Simulation summary

Compound  Space group  Functional  HSE06 volume at 300 K including vibrational effects [Å^3/atom]  Fraction of the positive contribution to thermal expansion canceled by modes with negative Grüneisen parameters at 300 K (HSE06) [%]
O4TeZn  #13  first-order quasi-harmonic phonons in HSE06 (with r2SCAN's k-mesh correction)  11.38  0.00